Computed values

Crystal  Symmetry  Functional  Result
GeNa$_{6}$S  #187  PET-OMat-S (machine-learned potential)  conventional cell volume (8 atoms) 207.9 Å³
Cu$_{3}$In  #187  HISS+SOC  cell volume V 60.00 Å³; number of formula units Z 1
PdPtSi$_{4}$V$_{6}$  #6  PET-OMat-S (machine-learned potential)  unit cell volume 163.5 Å³; number of formula units Z 1
Na2ScH5  P4/mmm  HSE06 hybrid DFT  volume of the conventional unit cell (8 atoms) 128.6 Å³; volume per atom 16.08 Å³
wurtzite BeO  P63mc  MACE-MPA-0 (machine-learned potential)  unit cell volume (Z = 2) 28.28 Å³
GeMnNi$_{6}$  #225  r2SCAN+rVV10  conventional cell volume 352.0 Å³; number of formula units Z 4
AgAsNa$_{2}$S$_{4}$  #82  rev-vdW-DF2  conventional cell volume (Z = 2) 366.9 Å³
AsFLiN  #160  PBE+D3(BJ)  cell volume (hexagonal axes, Z = 3) 145.7 Å³; volume per atom 12.15 Å³
Ba$_{2}$FP  #166  r2SCAN+rVV10  cell volume (hexagonal axes, Z = 3) 337.7 Å³
SbSn$_{5}$  #8  MACE-MPA-0 (machine-learned potential)  volume of the conventional unit cell 341.6 Å³; number of atoms in the cell 12
α-vanadium pentoxide  #59  r2SCAN+D3(BJ)  unit cell volume 174.2 Å³; number of formula units Z 2; volume per atom 12.44 Å³
Al$_{4}$As$_{3}$InP$_{2}$  #119  vdW-DF3-opt2  cell volume 461.5 Å³; number of formula units Z 2; volume per atom 23.07 Å³